RuTa (P4/nmm) / PBEsol+DMFT / γ: 4.656 mJ/(mol K²)
IrRh2Co5 (I4/mmm) / PBEsol+DMFT / γ: 100.40 mJ/(mol K²)
Ga$_{2}$CoNb (P4/mmm), uniaxial strain ε = -3% along [100] / PBEsol+DMFT / γ: 10.528 mJ/(mol K²)
NiFeP (P4/nmm) / PBEsol+DMFT / γ: 25.380 mJ/(mol K²)